crystal & space group & method & result \\
\hline
Nb7Pt & R-3m & PBEsol & cell volume (hexagonal axes, Z = 6) 821.5 Å³ \\
TaNiCuSi2 (tantalum nickel copper silicide) & #119 & HSE06 & cell volume 129.5 Å³; number of atoms in the cell 10 \\
Ta2N & P-31m & LDA & cell volume 114.8 Å³; number of formula units Z 3 \\
LaY5AsP5 & #1 & PET-MAD-S 1.6 (machine-learned potential) & cell volume 288.4 Å³; number of atoms in the cell 12; volume per atom 24.03 Å³ \\
Mg-Zr-Pt compound MgZrPt & #216 & PBEsol & cell volume 251.9 Å³; number of atoms in the cell 12; volume per atom 20.99 Å³ \\
BaTcO3 & Pm-3m & r²SCAN & cell volume (Z = 1) 65.85 Å³ \\
Tb-Ag-Al compound TbAgAl3 & #119 & r2SCAN+rVV10 & cell volume (10 atoms) 193.8 Å³ \\
BaAg2Ge2 (barium silver germanide) & #139 & PET-OMat-S (machine-learned potential) & cell volume (Z = 2) 236.6 Å³ \\